When CdH2SBr2 in Cmc21 is calculated with r²SCAN+rVV10 shifted to the HSE06 gap, the direct-transition absorption onset at α = 1 × 10⁴ cm⁻¹ is 4.22 eV, the calculated absorption edge offset above E_g is 0.26 eV, the direct-transition absorption onset at α = 10 × 10⁴ cm⁻¹ is 4.90 eV, the direct contribution to the absorption coefficient at 589 nm is 0.00 per μm and the theoretical maximum power conversion efficiency of a 0.5 μm thick solar cell from direct absorption is 0.0 %.
When C2H6OSe in P-1 is calculated with r²SCAN+rVV10 shifted to the HSE06 gap, the direct-transition absorption onset at α = 1 × 10⁴ cm⁻¹ is 5.40 eV, the calculated absorption edge offset above E_g is 0.25 eV, the direct-transition absorption onset at α = 10 × 10⁴ cm⁻¹ is 5.86 eV, the direct contribution to the absorption coefficient at 589 nm is 0.00 per μm and the theoretical maximum power conversion efficiency of a 0.5 μm thick solar cell from direct absorption is 0.0 %.
We ran r²SCAN+rVV10 shifted to the HSE06 gap on Pb2HgO2Br2 in C2/m and found that its direct-transition absorption onset at α = 1 × 10⁴ cm⁻¹ is 3.44 eV, its calculated absorption edge offset above E_g is 0.44 eV, its direct-transition absorption onset at α = 10 × 10⁴ cm⁻¹ is 3.97 eV, its direct contribution to the absorption coefficient at 589 nm is 0.00 per μm and its theoretical maximum power conversion efficiency of a 0.5 μm thick solar cell from direct absorption is 1.5 %.
When Ba2ErBiO6 in C2/m is calculated with r²SCAN shifted to the HSE06 gap (remark: 4f levels left out), the direct-transition absorption onset at α = 1 × 10⁴ cm⁻¹ is 4.04 eV, the calculated absorption edge offset above E_g is 0.37 eV, the direct-transition absorption onset at α = 10 × 10⁴ cm⁻¹ is 4.41 eV, the direct contribution to the absorption coefficient at 589 nm is 0.00 per μm and the theoretical maximum power conversion efficiency of a 0.5 μm thick solar cell from direct absorption is 0.1 %.
We ran r²SCAN+U shifted to the HSE06 gap on Ba2VF8 in C2/m and found that its direct-transition absorption onset at α = 1 × 10⁴ cm⁻¹ is 5.56 eV, its calculated absorption edge offset above E_g is 2.30 eV, its direct-transition absorption onset at α = 10 × 10⁴ cm⁻¹ is 6.23 eV, its direct contribution to the absorption coefficient at 589 nm is 0.00 per μm and its theoretical maximum power conversion efficiency of a 0.5 μm thick solar cell from direct absorption is 0.1 %.
We ran r²SCAN shifted to the HSE06 gap on InPS4 in I-4 and found that its direct-transition absorption onset at α = 1 × 10⁴ cm⁻¹ is 3.64 eV, its calculated absorption edge offset above E_g is 0.15 eV, its direct-transition absorption onset at α = 10 × 10⁴ cm⁻¹ is 4.05 eV, its direct contribution to the absorption coefficient at 589 nm is 0.00 per μm and its theoretical maximum power conversion efficiency of a 0.5 μm thick solar cell from direct absorption is 0.7 %.
We ran r²SCAN+U shifted to the HSE06 gap on RbBe2VF8 in R-3 and found that its direct-transition absorption onset at α = 1 × 10⁴ cm⁻¹ is 6.13 eV, its calculated absorption edge offset above E_g is 2.32 eV, its direct-transition absorption onset at α = 10 × 10⁴ cm⁻¹ is 7.45 eV, its direct contribution to the absorption coefficient at 589 nm is 0.00 per μm and its theoretical maximum power conversion efficiency of a 0.5 μm thick solar cell from direct absorption is 0.0 %.
When Cs2SbHCl6 in Cm is calculated with r²SCAN+rVV10 shifted to the HSE06 gap, the direct-transition absorption onset at α = 1 × 10⁴ cm⁻¹ is 4.23 eV, the calculated absorption edge offset above E_g is 0.32 eV, the direct-transition absorption onset at α = 10 × 10⁴ cm⁻¹ is 4.33 eV, the direct contribution to the absorption coefficient at 589 nm is 0.00 per μm and the theoretical maximum power conversion efficiency of a 0.5 μm thick solar cell from direct absorption is 0.0 %.
We ran r²SCAN+rVV10 shifted to the HSE06 gap on KLiPb2Br6 in R3 and found that its direct-transition absorption onset at α = 1 × 10⁴ cm⁻¹ is 3.74 eV, its calculated absorption edge offset above E_g is 0.11 eV, its direct-transition absorption onset at α = 10 × 10⁴ cm⁻¹ is 4.04 eV, its direct contribution to the absorption coefficient at 589 nm is 0.00 per μm and its theoretical maximum power conversion efficiency of a 0.5 μm thick solar cell from direct absorption is 0.4 %.
When ScAmO3 in Pnma is calculated with r²SCAN shifted to the HSE06 gap, the direct-transition absorption onset at α = 1 × 10⁴ cm⁻¹ is 2.97 eV, the calculated absorption edge offset above E_g is 0.10 eV, the direct-transition absorption onset at α = 10 × 10⁴ cm⁻¹ is 3.08 eV, the direct contribution to the absorption coefficient at 589 nm is 0.00 per μm and the theoretical maximum power conversion efficiency of a 0.5 μm thick solar cell from direct absorption is 4.9 %.
When BaFe4O7 in P63/m is calculated with r²SCAN+U shifted to the HSE06 gap, the direct-transition absorption onset at α = 1 × 10⁴ cm⁻¹ is 3.80 eV, the calculated absorption edge offset above E_g is 0.51 eV, the direct-transition absorption onset at α = 10 × 10⁴ cm⁻¹ is 3.90 eV, the direct contribution to the absorption coefficient at 589 nm is 0.00 per μm and the theoretical maximum power conversion efficiency of a 0.5 μm thick solar cell from direct absorption is 0.3 %.
When Ba2CuMgMn2F14 in P-1 is calculated with r²SCAN+U shifted to the HSE06 gap, the direct-transition absorption onset at α = 1 × 10⁴ cm⁻¹ is 3.71 eV, the calculated absorption edge offset above E_g is 0.02 eV, the direct-transition absorption onset at α = 10 × 10⁴ cm⁻¹ is 6.67 eV, the direct contribution to the absorption coefficient at 589 nm is 0.00 per μm and the theoretical maximum power conversion efficiency of a 0.5 μm thick solar cell from direct absorption is 0.5 %.
We ran r²SCAN shifted to the HSE06 gap on La2SiO5 in C2/c and found that its direct-transition absorption onset at α = 1 × 10⁴ cm⁻¹ is 6.15 eV, its calculated absorption edge offset above E_g is 0.58 eV, its direct-transition absorption onset at α = 10 × 10⁴ cm⁻¹ is 6.64 eV, its direct contribution to the absorption coefficient at 589 nm is 0.00 per μm and its theoretical maximum power conversion efficiency of a 0.5 μm thick solar cell from direct absorption is 0.0 %.
When Mg15ZnO16 in P4/mmm is calculated with r²SCAN shifted to the HSE06 gap, the direct-transition absorption onset at α = 1 × 10⁴ cm⁻¹ is 6.38 eV, the calculated absorption edge offset above E_g is 0.30 eV, the direct-transition absorption onset at α = 10 × 10⁴ cm⁻¹ is 6.85 eV, the direct contribution to the absorption coefficient at 589 nm is 0.00 per μm and the theoretical maximum power conversion efficiency of a 0.5 μm thick solar cell from direct absorption is 0.0 %.
We ran r²SCAN+rVV10 shifted to the HSE06 gap on BaZnSe2 in Pnma and found that its direct-transition absorption onset at α = 1 × 10⁴ cm⁻¹ is 3.13 eV, its calculated absorption edge offset above E_g is 0.36 eV, its direct-transition absorption onset at α = 10 × 10⁴ cm⁻¹ is 3.75 eV, its direct contribution to the absorption coefficient at 589 nm is 0.00 per μm and its theoretical maximum power conversion efficiency of a 0.5 μm thick solar cell from direct absorption is 3.7 %.
When TmScGe2O7 in C2 is calculated with r²SCAN shifted to the HSE06 gap (remark: 4f levels left out), the direct-transition absorption onset at α = 1 × 10⁴ cm⁻¹ is 6.04 eV, the calculated absorption edge offset above E_g is 0.06 eV, the direct-transition absorption onset at α = 10 × 10⁴ cm⁻¹ is 6.79 eV, the direct contribution to the absorption coefficient at 589 nm is 0.00 per μm and the theoretical maximum power conversion efficiency of a 0.5 μm thick solar cell from direct absorption is 0.0 %.